D019 Ti3In / HSE06 / unit cell volume (Z = 2) 142.7 Å³ / volume per atom 17.84 Å³
Lu2Ni in I4/mcm, No. 140 / r2SCAN / unit cell volume (Z = 4) 261.1 Å³